Computed values

Q: What does r2SCAN+rVV10 with HSE06 band edges give for SnS₂/ZnPS₃ bilayer?
A: The electron barrier from the lower sheet into the upper is -1.60 eV.

Task: estimate the r2SCAN+rVV10 result for Na₄Bi₃VSe₈ [R-3m].
Answer: formation energy -0.90 eV per atom

Q: What does r2SCAN+rVV10 give for the (101) surface of Sr4As2O [I4/mmm] (ending in half a plane of SrO over Sr)?
A: The empty surface states below conduction bottom is 0.38 eV and the tensile surface stress averaged over directions is 0.3 N/m.

Task: estimate the r²SCAN result for Ba₈SrMg₄H [I4/m].
Answer: field gradient Vzz (Sr) 6.85 ×10²¹ V/m², field gradient's asymmetry (Sr) 0.00, quadrupole coupling size (Sr) 50.6 MHz, highest NQR line (Sr) 8.43 MHz, field gradient Vzz (Mg) 0.40 ×10²¹ V/m² and field gradient's asymmetry (Mg) 0.38

Experiment gives Sb2OS2 (C2/m) a refractive index of 2.74 (kermesite, at 589 nm, middle principal value).
Q: What does r2SCAN+rVV10 shifted to the HSE06 gap give for Sb2OS2 [C2/m]?
A: The refractive index at 589 nm (at 3° from a) is 3.13, the refractive index at 589 nm (nearly perpendicular to the ab plane) is 3.35 and the refractive index at 589 nm (along b) is 3.58.

Q: What does r2SCAN with HSE06 band edges give for O on As's site in ZnGa2SiAs4 [I-42m] (in the growth that favours it most) (remark: further charges may be stable)?
A: The formation energy with Fermi level in mid gap is 3.06 eV.

Task: estimate the HSE06 + SOC result for holes in Li₂(BF₄)F [I4₁/amd] (remark: The holes are so heavy that they may hop rather than move in bands, which the calculation assumes).
Answer: Seebeck coefficient at 600 K (doping 1e+18 per cm³) 916 μV/K, Seebeck coefficient at 600 K (doping 1e+19 per cm³) 718 μV/K, Seebeck coefficient at 600 K (doping 1e+20 per cm³) 519 μV/K and Seebeck coefficient at 600 K (doping 1e+21 per cm³) 320 μV/K

Task: estimate the r2SCAN+rVV10 result for Cs₃Li₂PuCl₉ [P-3m1].
Answer: volume 28.4 Å³ per atom

Q: What does GGA-PBEsol give for NbPt₂Pd₆ [C2/m]?
A: The volume is 14.8 Å³ per atom.

Q: What does r2SCAN+U give for Mg(VO)2(PO4)2 [C2/m]?
A: The shear modulus is 41.4 GPa, the Young's modulus is 105 GPa, the Poisson ratio is 0.26, the density is 3.16 g/cm³, the hydrostatic bulk modulus is 55.8 GPa and the universal anisotropy index is 3.2.

Task: estimate the r2SCAN with HSE06 band edges result for P on Ga's site in GaAlP2 [I-42d].
Answer: emission width at 300 K (electron capture at charge +2) 0.31 eV

Q: What does r²SCAN give for Rh4AuAl5 [P4/mmm]?
A: The mean interband ε2 from 800 to 2500 nm is 30.

Q: What does r²SCAN give for Y₆Tl₂N [Fm-3m]?
A: The density is 6.96 g/cm³, the energy above competing phases is 78 meV/atom, the cohesive energy is 4.42 eV/atom and the states at Fermi level is 0.67 per eV per atom.

Q: What does r2SCAN + SOC give for Cs₂NaAu₃(CN)₆ [P6₃/mmc]?
A: The valence spin splitting is 0.00 meV, the valence spin splitting coefficient α is 0.00 eV Å, the conduction spin splitting is 0.00 meV and the conduction spin splitting coefficient α is 0.00 eV Å.

Task: estimate the Boltzmann equation in r2SCAN result for Sn₂As₅ [P-1].
Answer: share of the lattice thermal conductivity that is tunnelling between modes at 300 K by the Boltzmann equation in r2SCAN 4.14 % and mean width of the phonons, as a share of their frequency, in r2SCAN at 300 K 1.3 %

Q: What does r²SCAN give for Ba₂PdZrO₆ [Fm-3m]?
A: The volume is 13.7 Å³ per atom.

Task: estimate the r²SCAN result for ScMg₂Ru [Immm].
Answer: nearest neighbours (Mg–Ru) 2.73 Å and nearest neighbours (Sc–Ru) 2.80 Å

Task: estimate the r2SCAN+U result for Pu₇SeBr₁₂ [R-3].
Answer: formation energy -1.86 eV per atom

Task: estimate the r²SCAN result for TiCrIr2B2 [P-62m].
Answer: formation energy -0.66 eV per atom

Task: estimate the r²SCAN result for a neutral Sn vacancy in Zr5Sn4 [P63/mcm] (site 2b at 0 0 0, Sn-rich).
Answer: unrelaxed formation energy 1.16 eV and change of net moment 0.0 μB

Q: What does GLLB-SC give for BaSiTe₃ [C2/m]?
A: The hole mass (harmonic mean over directions) is 0.521 m_e.

Task: estimate the GGA-PBEsol result for ReNbB2 [Amm2].
Answer: volume 10.4 Å³ per atom

Task: estimate the GGA-PBEsol result for Zr₄Si₂CN [P-3m1] (ε_biax = -2.25% in the (0001) plane).
Answer: lowest optical phonon at the zone centre (negative if imaginary) 86.49 cm⁻¹

Q: What does DFT-LDA give for Au3In4 [R-3m] (remark: doubtful: it includes the strain energy of another functional's geometry)?
A: The formation energy is -0.18 eV per atom.

Q: What does rSCAN give for CoWAs₂ [P6₃/mmc] (remark: doubtful: it includes the strain energy of another functional's geometry)?
A: The formation energy is -0.10 eV per atom.

Task: estimate the r2SCAN+rVV10 with HSE06 band edges result for Si on Cu's site in stannite Cu2CdSiTe4 [I-42m] (in the growth that favours it most).
Answer: formation energy with Fermi level in mid gap 2.15 eV

Task: estimate the r²SCAN result for EuMoO4F [P21/c].
Answer: bulk modulus 79 GPa

Q: What does r2SCAN+rVV10 give for CsCl-type uranium monobismuthide?
A: The band centre from the Fermi level (filled shells, Bi 6p) is -2.47 eV.

Q: What does r²SCAN give for Tl₃HSe₂O₈ [C2/m]?
A: The energy above hull is 9 meV/atom, the cohesive energy is 3.48 eV/atom, the density is 6.35 g/cm³ and the formation energy with spin-orbit coupling is -0.837 eV/atom.

Task: estimate the r2SCAN+rVV10 result for TiCu₃P₂ [R-3m].
Answer: density 6.27 g/cm³, energy above competing phases 93 meV/atom, cohesive energy 4.48 eV/atom and states at Fermi level 0.23 per eV per atom

Q: What does r2SCAN+rVV10 with HSE06 band edges give for a Fm-3m YSb (100)/P-62m NaO (10-10) Schottky contact (remark: this method failed a lab check: a barrier's change between two metals on one substrate)?
A: The electron barrier is 1.34 eV and the hole barrier is 2.63 eV.

Task: estimate the r2SCANh result for calcium metagermanate wollastonite [P-1].
Answer: magnetic moment 0.00 μB per atom